First-principles data

- trigonal CoMgCaF6 [#163]: r2SCAN+U shifted to the HSE06 gap static index of refraction (electronic only) 1.44, ε∞ 2.07, refractive index at a wavelength of 589 nm 1.45, double refraction at long wavelengths 0.015, birefringence at 589 nm 0.016, Abbe's number 92
- monoclinic C10H12CdN2O8S2 [#14]: r2SCAN+rVV10 shifted to the HSE06 gap static index of refraction (electronic only) 1.71, ε∞ 2.92, refractive index at a wavelength of 589 nm 1.74, double refraction at long wavelengths 0.243, birefringence at 589 nm 0.269, Abbe's number 34
- orthorhombic CdGdFrSe3 [#63]: r2SCAN+rVV10 shifted to the HSE06 gap static index of refraction (electronic only) 2.33, ε∞ 5.45, refractive index at a wavelength of 589 nm 2.49, double refraction at long wavelengths 0.117, birefringence at 589 nm 0.155, Abbe's number 11
- Lu4MnS7 [Cm]: r2SCAN shifted to the HSE06 gap static index of refraction (electronic only) 2.54, ε∞ 6.47, refractive index at a wavelength of 589 nm 2.71, double refraction at long wavelengths 0.090, birefringence at 589 nm 0.103, threshold energy for direct absorption of 1 per micrometer 2.65 eV